r2SCAN+rVV10 gives hexagonal NbN (10-10) deposited on Cu<sub>2</sub>ZnSnSe<sub>4</sub> (100) (remark: this method failed a lab check: work of separation) an interfacial work of separation of 0.239 J/m2.
r2SCAN+rVV10 predicts that BaTe (100) deposited on Cs<sub>2</sub>S<sub>3</sub> (010) has an interfacial work of separation of 0.30 J/m2, a closest atomic contact across the interface of 3.34 angstrom and an interface dipole barrier of 1.59 eV.